Calculated properties

Q: What does DFT (PBE) give for ZnPbSn2O6 in Cm, no. 8?
A: The cell volume V (20 atoms) is 338.1 Å³.

Q: What does MACE-MPA-0 (machine-learned potential) give for La2PtPdAs2 in P-6m2, no. 187?
A: The volume of the unit cell (Z = 1) is 137.5 Å³.

Task: estimate the HSE06 hybrid DFT result for ZrSi3CGe3 in R3m, no. 160.
Answer: unit cell volume (hexagonal axes) 477.0 Å³, number of atoms in the cell 24 and volume per atom 19.87 Å³

Q: What does SCAN+rVV10 give for CuAu-ordered CuAlSe2 in P-4m2, no. 115?
A: The unit-cell volume (Z = 1) is 85.02 Å³.

Q: What does Stillinger-Weber (force field) give for Cd4SSeTe2 in Pm, no. 6?
A: The cell volume is 239.4 Å³, the number of formula units Z is 1 and the volume per atom is 29.93 Å³.

Q: What does SevenNet-l3i5 (machine-learned potential) give for cubic Sr2Si in Fm-3m?
A: The volume of the unit cell is 454.8 Å³ and the number of atoms in the cell is 12.

Q: What does MACE-MPA-0 (machine-learned potential) give for InOH in Fddd, no. 70?
A: The volume of the conventional unit cell is 598.3 Å³ and the number of formula units Z is 16.

Q: What does r2SCAN meta-GGA give for Rb2CuAsO4 in P21/m, no. 11?
A: The cell volume V (16 atoms) is 301.8 Å³ and the volume per atom is 18.86 Å³.